Simulation summary

AlSiCN [Pmn2_1, no. 31] by derived from r²SCAN and from AFQMC on cohesion (with the RPA's size correction) -> cohesive energy per unit volume (AFQMC) 0.5883 eV/Å³